DFT results

| Formula | Symmetry | Method | Result |
|---|---|---|---|
| C12H12CdN10O2 | P21/c | r²SCAN+rVV10 | mean Bader basin volume (Cd) 15.1 Å³; mean Bader basin volume (C) 9.6 Å³; mean Bader basin volume (O) 18.0 Å³; mean Bader basin volume (N) 12.8 Å³; mean Bader basin volume (H) 4.7 Å³ |
| townendite (Na8ZrSi6O18) | - | r2SCAN meta-GGA | mean Bader basin volume (Na) 8.4 Å³; mean Bader basin volume (Zr) 9.9 Å³; mean Bader basin volume (Si) 2.8 Å³; mean Bader basin volume (O) 17.2 Å³ |